When Pd2Au5AgHg (space group Cm) is calculated with DFT (PBEsol), the cell volume is 300.2 Å³ and the number of atoms in the cell is 18.

When monoclinic YPmRb2Se4 (space group P2/m, monoclinic) is calculated with r2SCAN+rVV10, the cell volume is 247.7 Å³ and the number of formula units Z is 1.

When tetragonal In2Mg6N (space group P4/mmm, tetragonal) is calculated with TM, the cell volume is 168.7 Å³ and the number of atoms in the cell is 9.

We ran BEEF-vdW on cubic Cu3Sc (space group Fm-3m, cubic) and found that its cell volume is 235.9 Å³ and its number of atoms in the cell is 16.

We ran SOGGA on LaYO3 (space group P-6m2) and found that its cell volume is 100.5 Å³ and its number of atoms in the cell is 5.

When tetragonal TiNpScO6 (space group P42nm, tetragonal) is calculated with DFT (r2SCAN), the cell volume (Z = 2) is 223.6 Å³.

When Ag (space group Fm-3m) is calculated with EAM (force field), the cell volume is 68.41 Å³ and the number of atoms in the cell is 4.

We ran PET-OMat-S (machine-learned potential) on rhombohedral NiCo6Fe2Lu3 (space group R-3m, rhombohedral) and found that its cell volume (hexagonal axes) is 506.5 Å³ and its number of atoms in the cell is 36.

We ran DFT (r2SCAN) on Zr2Fe3Ir (space group R-3m) and found that its cell volume (hexagonal axes) is 279.4 Å³ and its number of atoms in the cell is 18.

When monoclinic Nb3NaO8 (space group C2/c, monoclinic) is calculated with MACE-MPA-0 (machine-learned potential), the cell volume (Z = 4) is 619.7 Å³.

We ran DFT (PBEsol) on orthorhombic Al2ScLaO6 (space group Imm2, orthorhombic) and found that its cell volume is 204.2 Å³ and its number of atoms in the cell is 20.

We ran r2SCAN+U on MgCoCr4O8 (space group F-43m) and found that its cell volume is 581.8 Å³ and its number of atoms in the cell is 56.

We ran SevenNet-0 (machine-learned potential) on Rh2Al9 (space group P21/c) and found that its cell volume is 358.0 Å³ and its number of atoms in the cell is 22.

When cubic SnAu2Ag (space group F-43m, cubic) is calculated with PET-MAD-S 1.6 (machine-learned potential), the cell volume is 307.2 Å³ and the number of atoms in the cell is 16.

When γ-CuI (space group F-43m) is calculated with SevenNet-0+D3(BJ) (machine-learned potential), the cell volume (Z = 4) is 211.5 Å³.

We ran DFT (r2SCAN) on orthorhombic TaSrO2N (space group Ama2, orthorhombic) and found that its cell volume is 522.4 Å³ and its number of atoms in the cell is 40.

We ran DFT (PBEsol) on cubic FeCo (space group Pm-3m, cubic) and found that its cell volume is 21.89 Å³ and its number of atoms in the cell is 2.

We ran PBE+U on orthorhombic CuDyEuS3 (space group Pnma, orthorhombic) and found that its cell volume is 524.6 Å³, its number of atoms in the cell is 24 and its volume per atom is 21.86 Å³.

We ran PET-OMat-S (machine-learned potential) on In5GaN6 (space group P3m1) and found that its cell volume (12 atoms) is 184.6 Å³.

When orthorhombic Na2RbF3 (space group Immm, orthorhombic) is calculated with PET-MAD-S 1.6 (machine-learned potential), the cell volume (Z = 2) is 191.5 Å³.

When cubic U2Ba2O7 (space group Fd-3m, cubic) is calculated with DFT (r2SCAN), the cell volume (88 atoms) is 1521 Å³.

We ran PBE+U on hexagonal VLi8O5F (space group P63, hexagonal) and found that its cell volume is 297.9 Å³ and its number of formula units Z is 2.

We ran DFT (r2SCAN) on tetragonal Ir2VScSb2 (space group I-42d, tetragonal) and found that its cell volume is 468.5 Å³ and its number of formula units Z is 4.

When wurtzite GaP (space group P63mc) is calculated with r2SCAN+rVV10, the cell volume is 80.36 Å³ and the number of formula units Z is 2.